La2Mn2O7 in Fd-3m by r2SCAN+U -> bulk over shear modulus 1.92, longitudinal sound speed 7.01 km/s, transverse sound speed 3.89 km/s, mean sound speed 4.33 km/s, Debye temperature 558 K, minimum lattice thermal conductivity 1.5 W/(m K)
MgHgS2 in Cm by r2SCAN+SOC -> undoped conductivity over relaxation time (best conducting, 900 K) 0.00092 ×10¹⁸ per Ω m s, undoped conductivity over relaxation time (second, 900 K) 0.00066 ×10¹⁸ per Ω m s, undoped conductivity over relaxation time (third, 900 K) 0.00059 ×10¹⁸ per Ω m s
ordered MgMo0.5W0.5Se4 in P2 by r2SCAN -> density of states within about 0.4 eV of the Fermi level 0.300 states/eV per atom, energy of mixing from MgMoSe4 and MgWSe4 in the P2/c structure -0.396 meV/atom
ordered MgTe0.2Se0.8 in I-4m2 by r2SCAN (remark: signs depend on the cell's orientation) -> second-harmonic coefficient (d31) -4.42 pm/V
RbInIBr in P4/mmm by r2SCAN+rVV10 -> quadrupole coupling size (In) 89.2 MHz, highest NQR line (In) 14.9 MHz, field gradient Vzz (I) 13.8 ×10²¹ V/m², field gradient's asymmetry (I) 0.00, quadrupole coupling size (I) 230 MHz, highest NQR line (I) 69.1 MHz
TiZnSb in P4/nmm by PBEsol -> energy of formation -0.18 eV per atom
C20H24N4O8 in P-1 by r2SCAN+rVV10 shifted to the HSE06 gap -> refractive index at 589 nm (at 27° from a) 1.56, refractive index at 589 nm (perpendicular to the ac plane) 1.79, refractive index at 589 nm (at 31° from c) 1.98
InGa2MoO6 in C2/c by r2SCAN+U -> vibrational free energy (50 K) 69 meV/atom, vibrational free energy (100 K) 67 meV/atom, vibrational free energy (200 K) 59 meV/atom, vibrational free energy (298 K) 44 meV/atom, vibrational free energy (600 K) -39 meV/atom, vibrational free energy (1000 K) -205 meV/atom
HfZr2NiAg2Al3 in Amm2 by r2SCAN -> states at the Fermi level 0.42 per eV per atom
Rb2InPuO6 in Fm-3m by r2SCAN -> nearest neighbours (Pu–O) 2.01 Å, nearest neighbours (In–O) 2.19 Å, nearest neighbours (Rb–O) 2.97 Å
ScAg2In4 in P4/mmm by r2SCAN+rVV10 -> volume 21.7 Å³ per atom
Ba2PbSn2O7 in I4/mmm, external pressure of 10 GPa by PET-OMAD-S (machine-learned potential) -> volume 14.1 Å³ per atom
Zr3NiC in Cmcm by r2SCAN -> mean Bader basin volume (Zr) 15.4 Å³, mean Bader basin volume (Ni) 22.6 Å³, mean Bader basin volume (C) 14.8 Å³
La3CoGaS7 in P63, (11-20) surface, ending in half a plane of S over half a plane of Co2Ga2S2, half a plane of S, La, 2 S, S, LaS, La, La, LaS, S, 2 S, La and 2 S by r2SCAN -> moment within spheres of topmost atoms (Co) 2.21 μB
CaMg2Bi2 in P-3m1, Bi vacancy by r2SCAN+rVV10 with HSE06 band edges -> emission width at 300 K (hole capture at charge 0) 0.29 eV
Ta2NbGe2 in P4/mbm by PET-OMAD-S (machine-learned potential) -> lowest optical phonon at the zone centre (negative if imaginary) 68.49 cm⁻¹
EuIr2Si2 in I4/mmm by r2SCAN -> log moment slope with log volume 0.05, hydrostatic bulk modulus 140 GPa
PbHfSi2O7 in C2 by r2SCAN -> mean Bader basin volume (Pb) 20.6 Å³, mean Bader basin volume (Hf) 10.3 Å³, mean Bader basin volume (Si) 2.8 Å³, mean Bader basin volume (O) 15.1 Å³
Sn3S3Se2Te in P1, Bi substituting for Te, 1 in 4 by r2SCAN+D3(BJ) -> substitution energy 0.81 eV
YAgIn2 in I4/mmm by r2SCAN -> absorption of a small sphere in water (400 to 700 nm) 15 μm²/μm³, absorption of a small sphere in water (700 to 1350 nm) 4.0 μm²/μm³
Ru6Co6CuNi3 in Fmm2 by SevenNet-l3i5 (machine-learned potential) -> energy of formation 0.13 eV per atom
PtCu7 in Fm-3m by r2SCAN (remark: metallic, and in good metals electrons carry most of the heat) -> bulk over shear modulus 2.67, longitudinal sound speed 4.91 km/s, transverse sound speed 2.46 km/s, mean sound speed 2.76 km/s, Debye temperature 358 K, minimum lattice thermal conductivity 1.0 W/(m K)
BaFe4O7 in P6_3/m, at T = 300 K by r2SCAN+U -> lattice thermal conductivity 4.1 W/(m K), isotopically pure lattice thermal conductivity 4.2 W/(m K), lattice thermal conductivity in 100 nm grains 2.8 W/(m K), lattice thermal diffusivity 1.7 mm²/s, isochoric heat capacity 2.44 MJ/(m³ K), heat capacity weighted anharmonic linewidth percent of frequency 2.5
V2CrAl in P4/mmm by r2SCAN -> resistivity times mean free path along worst axis 259 ×10⁻¹⁶ Ω m²